DFT results

HISS gives the (110) surface of MgY2Ag in P4/mmm (7.8 Å film) (remark: doubtful: it includes the strain energy of another functional's geometry) a surface energy of 1.08 J/m2.

r2SCAN+rVV10 predicts that the (42-1) surface of Al4Bi2InSb3 in C2 has a surface energy of 0.65 J/m2.

DFT-PBEsol predicts that the (0001) surface of RbMo3Se3 in P63/m (4.5 Å film) has a surface energy of 0.96 J/m2.

DFT-r2SCAN predicts that the (20-1) surface of Al2Ca4O11Si2 in C2 has a surface energy of 0.98 J/m2.